First-principles data

According to HSE06 + spin-orbit coupling, ZnS₁₋ₓTeₓ (x = 0.5625)/ZnSe on a (110) GaAs substrate has a conduction band offset of the second layer with respect to the first layer of -0.377 eV, a valence band offset of the first layer with respect to the second layer of 0.651 eV, a calculated band gap of the first layer of 2.045 eV and a calculated band gap of the second layer of 2.318 eV.
According to HSE06 + spin-orbit coupling, Cd0.125Zn0.875O/Mg0.0625Zn0.9375O on GaN(0001) has a conduction band offset of the second layer with respect to the first layer of 0.402 eV, a calculated band gap of the first layer of 2.10 eV and a calculated band gap of the second layer of 2.59 eV.
According to HSE06 + spin-orbit coupling, Al0.0625Ga0.9375As/In0.125Al0.875P on GaAs(001) has a conduction band offset of the second layer with respect to the first layer of -0.240 eV, a valence band offset of the first layer with respect to the second layer of 0.815 eV, a calculated band gap of the first layer of 1.37 eV and a calculated band gap of the second layer of 1.95 eV.
According to HSE06 + spin-orbit coupling, AlAs₁₋ₓPₓ (x = 0.9375)/Al₀.₆₈₇₅Ga₀.₃₁₂₅As₀.₁₂₅P₀.₈₇₅ on a (110) GaP substrate has a conduction band offset of the second layer with respect to the first layer of 0.176 eV, a valence band offset of the first layer with respect to the second layer of -0.236 eV, a calculated band gap of the first layer of 2.119 eV and a calculated band gap of the second layer of 2.059 eV.
At the HSE06 + spin-orbit coupling level, InₓAl₁₋ₓP (x = 0.4375)/AlₓGa₁₋ₓAs (x = 0.25) on a (110) GaAs substrate shows a conduction band offset of the second layer with respect to the first layer of 0.086 eV, a valence band offset of the first layer with respect to the second layer of -0.658 eV, a calculated band gap of the first layer of 2.196 eV and a calculated band gap of the second layer of 1.624 eV.
At the a dielectric-dependent hybrid + spin-orbit coupling level, Sr₀.₅Pb₀.₅Ti₀.₇₅Ge₀.₂₅O₃/YInO₃ on a (001) SrTiO₃ substrate (remark: this method failed a lab check: barrier for electrons) shows a conduction band offset of the second layer with respect to the first layer of 1.481 eV.
At the HSE06 + spin-orbit coupling level, Hg0.3125Mg0.6875Se/MgSe on InP(110) shows a conduction band offset of the second layer with respect to the first layer of 0.974 eV, a valence band offset of the first layer with respect to the second layer of 0.662 eV, a calculated band gap of the first layer of 1.90 eV and a calculated band gap of the second layer of 3.53 eV.
According to HSE06 + spin-orbit coupling, In₀.₅Al₀.₃₁₂₅Ga₀.₁₈₇₅As/In₀.₃₁₂₅Ga₀.₆₈₇₅As₀.₉₃₇₅Sb₀.₀₆₂₅ on a (110) InP substrate has a conduction band offset of the second layer with respect to the first layer of -0.292 eV, a valence band offset of the first layer with respect to the second layer of -0.297 eV, a calculated band gap of the first layer of 1.105 eV and a calculated band gap of the second layer of 0.516 eV.